Simulation summary

| formula | space group | theory | magnetization M [Bohr magnetons per atom] |
|---|---|---|---|
| Rb4U3Se10 | I4/mmm | r2SCAN+rVV10 | 0.00 |
| UIrSi | Pnma | DFT (r2SCAN) | 0.00 |
| Rb4CoBr6 | Cc | r2SCAN+U+rVV10 | 0.00 |
| Fe2RhPd2Pt | Pmc2_1 | DFT (r2SCAN) | 1.46 |
| Ta2Te3S | P-6m2 | r2SCAN+rVV10 | 0.23 |
| SrZrSb | P4/nmm | r2SCAN+rVV10 | 0.00 |
| Rb5H4 | P-3m1 | r2SCAN+rVV10 | 0.00 |
| Au4MoTe4 | P6_3/mmc | r2SCAN+rVV10 | 0.00 |
| Sr3Sc4O9 | R3 | hybrid DFT (HSE06) | 0.00 |
| Cs3AmF7 | Cm | DFT (r2SCAN) | 0.45 |
| Ni2CoSn | F-43m | AM05 | 0.24 |
| FeVO4 | Pnc2 | r2SCAN+U | 0.00 |